DFT results

Crystal & Space group & System & Method & Remark & Result \\
\hline
amorphous Hf70La30 oxynitride with 50% N & - & - & r²SCAN+rVV10 & a learned potential made the glass & phonon heat capacity C_v(500 K) in the harmonic approximation 0.297 J/g·K; phonon heat capacity C_v(600 K) in the harmonic approximation 0.305 J/g·K \\
BaCuSnSb & Cmcm & (001) surface, 12.0 Å film & GGA-PBEsol & - & surface energy σ 0.59 J/m2 \\
ordered Rb0.5K0.5ClF & I4mm & - & r²SCAN & - & distance to the convex hull 5 meV atom⁻¹; E_coh 3.00 eV/atom; theoretical density 2.77 g/cm3 \\
anti-Ruddlesden-Popper Ca4P2O & - & - & r²SCAN + SOC & - & thermopower S (undoped, a direction, 900 K) -518 uV/K; thermopower S (undoped, c direction, 900 K) 121 uV/K \\
KCr2F12 & P-1 & - & r²SCAN+U+rVV10 & - & mean net atomic charge of K from Bader analysis 0.93 e; mean net atomic charge of Cr from Bader analysis 2.54 e; mean net atomic charge of F from Bader analysis -0.50 e \\
Na3Cr2TiTe6 & C2/m & - & r²SCAN + SOC & - & spin magnetization μ₀M 0.26 T \\
C21H14ClFO2 & P-1 & - & r²SCAN+rVV10 & - & distance to the convex hull 249 meV atom⁻¹; E_coh 5.31 eV/atom; theoretical density 1.47 g/cm3 \\
Sr2CoPoO6 & P2_1/c & - & r²SCAN+U & - & E_form -2.02 eV/atom \\
P-3m1 Ag2F(10-10) deposited on P6_3/mmc InSe(0001) & - & - & r²SCAN+rVV10 & this method failed a lab check: work of separation & work of separation (WoS) 0.52 J/m2 \\
ordered BaAu2Ge0.5Si1.5 & P-4m2 & - & r²SCAN & - & resistivity–mean free path product along the worst axis 33.6 ×10⁻¹⁶ Ω m² \\
ZnBeSi2N4 & I-4 & electrons & HSE06 + SOC & - & Seebeck coefficient at 600 K and a carrier concentration of 1e+18 cm⁻³ -475 uV/K; Seebeck coefficient at 600 K and a carrier concentration of 1e+19 cm⁻³ -280 uV/K; Seebeck coefficient at 600 K and a carrier concentration of 1e+20 cm⁻³ -110 uV/K \\
Y3Ir2PtIn3 & P-62m & - & r²SCAN & - & resistivity–mean free path product along the worst axis 25.6 ×10⁻¹⁶ Ω m² \\
Ga2O3 & Pbcn & -2% uniaxial deformation along [001] & GGA-PBEsol & - & lowest ω_opt(Γ) (< 0 if imaginary) 134.3 1/cm \\
ordered Cs0.5Rb0.5Mg2Hg2As3 & Fmmm & - & PET-MAD-S 1.6 (machine-learned potential) & - & Voigt–Reuss–Hill shear modulus 17.22 GPa; VRH Young's modulus 43.10 GPa; highest Γ-point phonon frequency of the simulation cell 264.9 1/cm; enthalpy of mixing ΔH_mix from the Pmmm end members CsMg2Hg2As3 and RbMg2Hg2As3 0.873 meV atom⁻¹; Poisson's ratio (Hill) 0.252; v_L (polycrystal) 2.931 km s⁻¹ \\
ordered Sr0.5Ca0.5AuAl & P-3m1 & - & r²SCAN & - & DOS(E_F) 0.54 per eV per atom \\
V2MoPt & P4/mmm & - & r²SCAN & - & site-projected magnetic moment of V 1.08 μB; site-projected magnetic moment of Mo -0.63 μB; site-projected magnetic moment of Pt 0.15 μB \\